Simulation summary

Within r2SCAN meta-GGA, the (101) surface of ZnGa2S4 (P-42m) is found to have a surface energy of 0.60 J/m². The (0001) surface of Ni3CoO6 (R-3) was studied in r2SCAN meta-GGA, where its surface energy equals 1.16 J/m².